Calculated properties

r²SCAN+U+rVV10 predicts that Rb3Fe2Cl8 in C2/m has an energy above the hull (EAH) of 41 meV atom⁻¹, a density of states at the Fermi level of 0.74 per eV per atom, a bare Sommerfeld coefficient of 22.6 mJ/(mol K²) and a calculated density of 2.81 g/cm3.